Calculated properties

Q: What does DFT (PBE) give for As1 In2 O8 P1 (No. 5)?
A: The volume of the unit cell is 354.0 Å³ and the number of formula units Z is 2.

Task: estimate the DFT (PBEsol) result for rhombohedral perovskite LaCoO3.
Answer: volume of the unit cell (hexagonal axes, 30 atoms) 324.0 Å³

Task: estimate the r2SCAN meta-GGA result for Sc7S8 (Fm-3m).
Answer: volume of the unit cell (Z = 4) 1121 Å³

Q: What does r2SCAN meta-GGA give for SrBiO3 (P21/c)?
A: The volume of the unit cell (20 atoms) is 311.2 Å³.

Q: What does MACE-MPA-0 (machine-learned potential) give for Ge2 Mg1 O7 Sn1 (No. 5)?
A: The volume of the unit cell (Z = 2) is 277.1 Å³ and the volume per atom is 12.60 Å³.

Task: estimate the HSE06 hybrid DFT result for Mo3 Nb3 Pb1 Si1 (No. 146).
Answer: volume of the unit cell (hexagonal axes) 397.4 Å³ and number of atoms in the cell 24

Task: estimate the r2SCAN meta-GGA result for Mg3 O8 P2 (No. 64).
Answer: volume of the unit cell 507.7 Å³ and number of atoms in the cell 52

Task: estimate the PET-OMAD-S (machine-learned potential) result for Ga1 P1 (No. 166).
Answer: volume of the unit cell (hexagonal axes) 241.3 Å³ and number of formula units Z 6

Q: What does HSE06 hybrid DFT give for H1 N1 Sr1 (No. 62) (remark: doubtful: it relaxed to a cell whose proportions differ from the given one's by over 8%)?
A: The volume of the unit cell (Z = 4) is 173.8 Å³.

Q: What does r2SCAN+rVV10 give for Nb1 Ni2 Pt6 (No. 12)?
A: The volume of the unit cell is 258.1 Å³ and the number of formula units Z is 2.

Task: estimate the r2SCAN+rVV10 result for K1 Pt2 Te3 (No. 166).
Answer: volume of the unit cell (hexagonal axes, Z = 6) 1055 Å³

Task: estimate the r2SCAN+D4 result for Co1 P3 (No. 204).
Answer: volume of the unit cell 450.2 Å³ and number of formula units Z 8

Task: estimate the DFT (PBE) result for Ni2AlGe (Fm-3m).
Answer: volume of the unit cell (Z = 4) 198.0 Å³

Task: estimate the rev-vdW-DF2 result for Hf2SnSe6 (C2/m).
Answer: volume of the unit cell (18 atoms) 471.3 Å³

Q: What does r2SCAN meta-GGA give for Mg1 Sn1 Y1 (No. 139)?
A: The volume of the unit cell (Z = 4) is 307.0 Å³ and the volume per atom is 25.58 Å³.

Task: estimate the r2SCAN meta-GGA result for B4 F3 H1 O5 (No. 4).
Answer: volume of the unit cell 225.7 Å³ and number of formula units Z 2

Q: What does r2SCAN meta-GGA give for Na2CrO4 (Cmcm)?
A: The volume of the unit cell (28 atoms) is 378.6 Å³.

Q: What does DFT (PBEsol) give for Au3 Pb1 (No. 59)?
A: The volume of the unit cell (8 atoms) is 163.6 Å³.

Q: What does PET-OMAD-S (machine-learned potential) give for berthierite (FeSb2S4)?
A: The volume of the unit cell (Z = 4) is 532.1 Å³ and the volume per atom is 19.00 Å³.

Task: estimate the PET-OMat-S (machine-learned potential) result for As1 F1 O1 (No. 166).
Answer: volume of the unit cell (hexagonal axes, 18 atoms) 242.4 Å³

Task: estimate the r2SCAN meta-GGA result for RhGaAl (I4mm).
Answer: volume of the unit cell (Z = 2) 83.94 Å³

Q: What does DFT (PBE) give for Ge1 O4 Sn1 (No. 14)?
A: The volume of the unit cell is 133.3 Å³ and the number of formula units Z is 2.

Task: estimate the rigid-ion Morse (force field) result for Ba1 Ca1 Ge2 O6 (No. 225).
Answer: volume of the unit cell 452.3 Å³ and number of formula units Z 4

Q: What does r2SCAN meta-GGA give for LaScGe (I4/mmm)?
A: The volume of the unit cell (Z = 4) is 312.8 Å³.

Q: What does MS1 give for F3 H1 N4 Zn8 (No. 21)?
A: The volume of the unit cell is 354.2 Å³ and the number of formula units Z is 2.

Task: estimate the r2SCAN meta-GGA result for Fe6 Pd3 Rh1 (No. 12).
Answer: volume of the unit cell (40 atoms) 534.0 Å³

Task: estimate the r2SCAN+rVV10 result for Al2Se3 (Pnma).
Answer: volume of the unit cell (Z = 4) 464.6 Å³ and volume per atom 23.23 Å³

Q: What does MACE-MPA-0 (machine-learned potential) give for Ga3 Ir1 La1 (No. 107)?
A: The volume of the unit cell is 204.3 Å³ and the number of formula units Z is 2.

Q: What does r2SCAN meta-GGA give for Ca1 Ge1 Ni1 (No. 129)?
A: The volume of the unit cell is 114.4 Å³, the number of atoms in the cell is 6 and the volume per atom is 19.06 Å³.

Task: estimate the MACE-MPA-0 (machine-learned potential) result for Cd1 Cu2 O4 Sn1 (No. 12).
Answer: volume of the unit cell 236.0 Å³ and number of formula units Z 2

Task: estimate the DFT (PBE) result for Au2 Cs1 Rb1 (No. 166).
Answer: volume of the unit cell (hexagonal axes, 12 atoms) 577.9 Å³

Q: What does r2SCAN+D4 give for Hf1 O4 Se1 (No. 15)?
A: The volume of the unit cell (48 atoms) is 722.9 Å³.